Computed values

At the r2SCAN+rVV10 level, dicesium telluride in No. 136 shows a volume of the conventional unit cell of 423.2 Å³, a number of atoms in the cell of 6 and a volume per atom of 70.54 Å³.
According to DFT-PBEsol, GaAl2As2Sb in No. 44 has a unit cell volume (Z = 2) of 297.1 Å³.
According to DFT-r2SCAN, NdTiGe in P4/nmm (remark: doubtful) has a unit cell volume of 136.6 Å³, a number of formula units Z of 2 and a volume per atom of 22.77 Å³.
At the DFT-r2SCAN level, CuAu3Al2 in No. 74 shows a conventional cell volume (Z = 4) of 370.6 Å³.